Calculated properties

According to HSE06 + spin-orbit coupling, p-type transport in In2O7Pt2 (Fd-3m) has a Seebeck coefficient at 300 K (doping 1e+18 per cm³) of 583 μV/K, a Seebeck coefficient at 300 K (doping 1e+19 per cm³) of 386 μV/K, a Seebeck coefficient at 300 K (doping 1e+20 per cm³) of 200 μV/K and a Seebeck coefficient at 300 K (doping 1e+21 per cm³) of 74 μV/K.

At the HSE06 + spin-orbit coupling level, CB electrons in beta-zirconium oxide phosphate shows a Seebeck coefficient at 300 K (doping 1e+18 per cm³) of -698 μV/K, a Seebeck coefficient at 300 K (doping 1e+19 per cm³) of -499 μV/K, a Seebeck coefficient at 300 K (doping 1e+20 per cm³) of -301 μV/K and a Seebeck coefficient at 300 K (doping 1e+21 per cm³) of -108 μV/K.

According to HSE06 + spin-orbit coupling, CB electrons in BeCd3Te4 (P-43m) has a Seebeck coefficient at 300 K (doping 1e+18 per cm³) of -237 μV/K, a Seebeck coefficient at 300 K (doping 1e+19 per cm³) of -84 μV/K and a Seebeck coefficient at 300 K (doping 1e+20 per cm³) of -24 μV/K.

At the r²SCAN + spin-orbit coupling level, CB electrons in O14P4Rh2Sr (P-1) shows a Seebeck coefficient at 300 K (doping 1e+18 per cm³) of -623 μV/K, a Seebeck coefficient at 300 K (doping 1e+19 per cm³) of -426 μV/K, a Seebeck coefficient at 300 K (doping 1e+20 per cm³) of -240 μV/K and a Seebeck coefficient at 300 K (doping 1e+21 per cm³) of -99 μV/K.

According to r²SCAN + spin-orbit coupling, p-type transport in PtSe4 (P21/c) (remark: The undoped crystal's own electrons and holes change the coefficient by 10 μV/K or more up to 10²¹ per cm³ at 300 K, up to 10²¹ at 600 K and up to 10²¹ at 900 K, and the second set's often at heavier doping and lower temperature too. Those values, of which some even have their sign reversed, hang on the overlap, and on giving electrons and holes the same relaxation time. r2SCAN can close a real gap. HSE06 gives these bands no gap) has a Seebeck coefficient at 300 K (doping 1e+18 per cm³) of -11 μV/K, a Seebeck coefficient at 300 K (doping 1e+19 per cm³) of -10 μV/K, a Seebeck coefficient at 300 K (doping 1e+20 per cm³) of -8 μV/K and a Seebeck coefficient at 300 K (doping 1e+21 per cm³) of 12 μV/K.

At the r²SCAN + spin-orbit coupling level, p-type transport in rocksalt sodium chloride shows a Seebeck coefficient at 300 K (doping 1e+18 per cm³) of 696 μV/K, a Seebeck coefficient at 300 K (doping 1e+19 per cm³) of 498 μV/K, a Seebeck coefficient at 300 K (doping 1e+20 per cm³) of 304 μV/K and a Seebeck coefficient at 300 K (doping 1e+21 per cm³) of 143 μV/K.

At the r²SCAN + spin-orbit coupling level, p-type transport in HfS2 (hafnium disulfide) (R-3m) (remark: The undoped crystal's own electrons and holes change the coefficient by 10 μV/K or more up to 10¹⁸ per cm³ at 900 K, and the second set's often at heavier doping and lower temperature too. Those values hang on the gap, and on giving electrons and holes the same relaxation time. r2SCAN usually makes a gap too narrow. HSE06 gives these bands a gap of 1.80 eV) shows a Seebeck coefficient at 300 K (doping 1e+18 per cm³) of 596 μV/K, a Seebeck coefficient at 300 K (doping 1e+19 per cm³) of 397 μV/K, a Seebeck coefficient at 300 K (doping 1e+20 per cm³) of 200 μV/K and a Seebeck coefficient at 300 K (doping 1e+21 per cm³) of 54 μV/K.

According to r²SCAN + spin-orbit coupling, p-type transport in ordered GeSe0.75S0.25 (P-1) (remark: The undoped crystal's own electrons and holes change the coefficient by 10 μV/K or more up to 10¹⁸ per cm³ at 900 K, and the second set's often at heavier doping and lower temperature too. Those values hang on the gap, and on giving electrons and holes the same relaxation time. r2SCAN usually makes a gap too narrow. HSE06 gives these bands a gap of 1.43 eV) has a Seebeck coefficient at 300 K (doping 1e+18 per cm³) of 528 μV/K, a Seebeck coefficient at 300 K (doping 1e+19 per cm³) of 332 μV/K, a Seebeck coefficient at 300 K (doping 1e+20 per cm³) of 160 μV/K and a Seebeck coefficient at 300 K (doping 1e+21 per cm³) of 56 μV/K.

According to r²SCAN + spin-orbit coupling, CB electrons in I2O15S4 (P1) has a Seebeck coefficient at 300 K (doping 1e+18 per cm³) of -692 μV/K, a Seebeck coefficient at 300 K (doping 1e+19 per cm³) of -494 μV/K, a Seebeck coefficient at 300 K (doping 1e+20 per cm³) of -294 μV/K and a Seebeck coefficient at 300 K (doping 1e+21 per cm³) of -79 μV/K.

According to r²SCAN + spin-orbit coupling, electrons in CdAlAsSe (R3m) has a Seebeck coefficient at 300 K (doping 1e+18 per cm³) of -229 μV/K, a Seebeck coefficient at 300 K (doping 1e+19 per cm³) of -79 μV/K and a Seebeck coefficient at 300 K (doping 1e+20 per cm³) of -22 μV/K.

At the r²SCAN + spin-orbit coupling level, p-type transport in Br3CaIn (Cmcm) shows a Seebeck coefficient at 300 K (doping 1e+18 per cm³) of 549 μV/K, a Seebeck coefficient at 300 K (doping 1e+19 per cm³) of 353 μV/K and a Seebeck coefficient at 300 K (doping 1e+20 per cm³) of 171 μV/K.

At the HSE06 + spin-orbit coupling level, p-type transport in CaCd2P2 (P-3m1) shows a Seebeck coefficient at 300 K (doping 1e+18 per cm³) of 501 μV/K, a Seebeck coefficient at 300 K (doping 1e+19 per cm³) of 309 μV/K, a Seebeck coefficient at 300 K (doping 1e+20 per cm³) of 141 μV/K and a Seebeck coefficient at 300 K (doping 1e+21 per cm³) of 36 μV/K.